crystal  symmetry  method  result
Nb<sub>4</sub>Co<sub>8</sub>Al<sub>3</sub>Si  I4/mmm, #139  r2SCAN  unit-cell volume (32 atoms) 414.1 Å³
Ga<sub>3</sub>AlPN<sub>2</sub>As  Pm, #6  r2SCAN  unit-cell volume (Z = 1) 125.5 Å³; volume per atom 15.69 Å³
YNiAl  P-62m, #189  MACE-MPA-0 (a learned potential that was trained on PBE), at its own relaxed structure and not DFT's  unit-cell volume 165.2 Å³; number of atoms in the cell 9
HfTiS<sub>4</sub>  P-3m1, #164  rev-vdW-DF2  unit-cell volume 121.0 Å³; number of formula units Z 1